Simulation summary

* Al4NiOs3 in Im-3m, No. 229: WC (remark: doubtful: it includes the strain energy of another functional's geometry) mixing energy relative to OsAl and NiAl in the Pm-3m structure -5.799 meV per atom